When SrPt₂Bi₂ (P2₁/m) is calculated with r2SCAN, the cell volume V is 256.0 Å³ and the number of atoms in the cell is 10.
We ran r2SCAN+rVV10 on Cu₂SnTaTe₅ (C2) and found that its conventional cell volume is 1060 Å³ and its number of atoms in the cell is 36.
We ran r2SCAN on Bi₄Nb₁₀TcTeO₃₆ (P1) and found that its unit cell volume (52 atoms) is 669.8 Å³.
We ran r2SCAN+rVV10 on Ba₂Sn₂Sb₃ (C2/m) and found that its unit-cell volume (Z = 4) is 995.7 Å³.
We ran r2SCAN on GeSiCSn (Pmm2) and found that its unit cell volume (4 atoms) is 72.24 Å³.
We ran LDA on MgY2Al7 (P-4m2) and found that its unit-cell volume (10 atoms) is 196.2 Å³ and its volume per atom is 19.62 Å³.
When Ti2SnS5Se (P3m1) is calculated with rVV10, the cell volume V (9 atoms) is 193.9 Å³ and the volume per atom is 21.54 Å³.
We ran r2SCAN+D4 on Li₂YBiI₆ (P2₁/m) and found that its volume of the unit cell (Z = 2) is 779.2 Å³.
When BaTi₂O₄ (Cm) is calculated with r2SCAN+U, the cell volume is 541.4 Å³ and the number of atoms in the cell is 42.
When Hf₃TiN₄ (Pmm2) is calculated with r2SCAN+rVV10, the cell volume V is 88.12 Å³ and the number of formula units Z is 1.
When K₄MgZnO₄ (Pban) is calculated with r2SCAN, the volume of the conventional unit cell is 334.2 Å³ and the number of formula units Z is 2.
When La₄Au₂Zn₃Ag₃ (Fmm2) is calculated with HSE03, the unit cell volume is 1159 Å³ and the number of formula units Z is 4.
When GdCr₁₀Ga₃C (Fmm2) is calculated with PBE+U, the cell volume (Z = 8) is 1646 Å³.
We ran r2SCAN on LiCaAlN2 (P3m1) and found that its cell volume (Z = 1) is 55.60 Å³.
When YSiGeNbS₈ (I-4m2) is calculated with LDA, the unit cell volume (24 atoms) is 503.3 Å³.
We ran PBEsol on CuGaS2 (P4/mmm) and found that its unit cell volume (4 atoms) is 61.17 Å³.
When TiNb₂ (P6₃/mmc) is calculated with HSE06, the cell volume is 219.1 Å³ and the number of formula units Z is 4.
When Pt₂Al (Fm-3m) is calculated with r2SCAN, the unit cell volume (Z = 4) is 192.6 Å³.
We ran GFN1-xTB (tight binding) on NbWS5 (P21/m) and found that its volume of the unit cell (Z = 2) is 230.6 Å³.
We ran PBEsol on Ru₃NbN₄ (Pm-3m) and found that its cell volume (8 atoms) is 78.90 Å³ and its volume per atom is 9.863 Å³.
When Y4Bi3PS4 (I-42m) is calculated with SG4, the unit cell volume is 551.2 Å³ and the number of atoms in the cell is 24.
When HfMnCuP (I4₁/amd) is calculated with PBE, the unit cell volume is 453.4 Å³, the number of formula units Z is 8 and the volume per atom is 14.17 Å³.
We ran r2SCAN+rVV10 on CdSnTeO6 (P312) and found that its unit cell volume (Z = 1) is 114.8 Å³ and its volume per atom is 12.75 Å³.
When W3Te5Se (Cm) is calculated with optB88-vdW, the volume of the unit cell is 475.9 Å³, the number of atoms in the cell is 18 and the volume per atom is 26.44 Å³.